DFT results

Calculations on Ca2Zn(BO3)2 (C2/m) with DFT (r2SCAN) yield a calculated lowest direct bandgap of 4.88 eV. Calculations on VAsO4 (P21/c) with DFT (r2SCAN) yield a mass-specific isochoric heat capacity at 298 K of 0.564 J/g·K. With DFT (r2SCAN), we obtain for Hf3MnFe8 (R3m) a density of states at the Fermi level of 0.37 per eV per atom. With DFT (r2SCAN), we obtain for Mg3CrO6 (R3, #146) a hole conductivity effective mass (directional harmonic mean) of 1.470 m_e, a Hill shear modulus of 61.08 GPa, a VRH-averaged elastic modulus E of 159.3 GPa, an elastic constant C11 of 256.7 GPa and an elastic constant C12 of 97.68 GPa. With DFT (r2SCAN), we obtain for La3RhPd2InSn2 (Amm2, #38) a 4d-projected electron count per Pd site in the occupied bands of 9.2, a Pd 4d-band center vs. E_F (occupied states) of -3.27 eV, a 5s-projected electron count per In site in the occupied bands of 1.2, an In 5s-band center vs. E_F (occupied states) of -5.40 eV, a 5p-projected electron count per In site in the occupied bands of 2.0 and an In 5p-band center vs. E_F (occupied states) of -2.06 eV. Calculations on PbYCuSe3 (Cmcm, #63) with DFT (r2SCAN) yield an effective electron mass in the b direction of 0.46 m_e, an electron effective mass m_e* along the a direction of 0.46 m_e and an effective mass of electrons along the crystallographic c axis of 1.4 m_e. With DFT (r2SCAN), we obtain for Ba10Ge7O3 (P-6m2, #187) a volume-normalized absorption cross section of a small nanosphere in water (400–700 nm) of 13 μm²/μm³ and a volume-normalized absorption cross section of a small nanosphere in water (700–1350 nm) of 8.0 μm²/μm³. With PET-MAD-S 1.6 (machine-learned potential), we obtain for tantalum(IV) carbide (Cmcm, #63) (on the lattice of TaB) a minimum optical phonon frequency ω_min at the Γ point (imaginary modes negative) of 120.2 cm-1. With DFT (r2SCAN), we obtain for SrGa4 (I4/mmm, #139) a minimum optical phonon frequency ω_min at the Γ point (imaginary modes negative) of 37.70 cm-1. With DFT (r2SCAN), we obtain for Cr3Ir2Au2 (I4/mmm, #139) a compression modulus of 174 GPa. With DFT (r2SCAN), we obtain for NbSb (P2_13, #198) a density of states at the Fermi level of 0.77 per eV per atom. Calculations on AgBi3 (Pnma, #62) with r2SCAN+rVV10 yield a net spin moment of 0.00 Bohr magnetons per atom. With DFT (r2SCAN), we obtain for Tm2Cu(SO4)2(TeO3)2 (P-1, #2) a conduction-band density-of-states effective mass of 19 m_e, a N_C (300 K) of 2e+21 per cm³, a spacing of the two lowest conduction bands in the spin channel of the CBM of 2.14 eV, a DOS effective mass m*_DOS (holes) of 17 m_e, a valence-band effective DOS at 300 K of 1.8e+21 per cm³ and an energy offset ΔE to the next same-spin valence band of 0.33 eV. Calculations on SrBi2Al2O7 (R32, #155) (at 300 K) with DFT (r2SCAN) yield a heat capacity at constant volume (C_v) of 1.88 MJ/(m³ K). Calculations on C15H10CdO6 (P2/c) with r2SCAN+rVV10 yield a mean Bader charge on cadmium atoms of 1.42 e, a mean Bader charge on hydrogen atoms of 0.20 e, a mean Bader charge on carbon atoms of 0.27 e and a mean Bader charge on oxygen atoms of -1.24 e. Calculations on Ca3Cu3(AsO4)4 (P2_1/c, #14) with r2SCAN shifted to the HSE06 gap yield a threshold energy for direct absorption of 1 per micrometer of 4.09 eV, a calculated excess of the optical onset over the energy gap of 0.08 eV, a threshold energy for direct absorption of 10 per micrometer of 4.13 eV, a 589 nm absorption coefficient due to k-conserving transitions of 0.00 per μm and a theoretical maximum power conversion efficiency of a 0.5 μm thick solar cell from direct absorption of 0.0 %.